Computed values

1. YPtAs (P6$_{3}$/mmc, hexagonal): r2SCAN ρλ product along the least favorable axis 42.3 ×10⁻¹⁶ Ω m²
2. MnNi$_{9}$Sn$_{2}$ (P4/mmm, tetragonal): r2SCAN ρλ product along the least favorable axis 18.7 ×10⁻¹⁶ Ω m², spin polarization of the current 57 %